Simulation summary

When Hf4Fe2In3Sn2 in P2/m, #10 is calculated with r²SCAN, the hull distance is 55 meV atom⁻¹, the cohesive energy is 4.65 eV/atom, the electronic DOS g(EF) is 0.33 per eV per atom, the bare Sommerfeld coefficient is 8.6 mJ/(mol K²), the ρ_calc is 10.55 g/cc and the heat of formation with spin-orbit effects included is -0.245 eV/atom.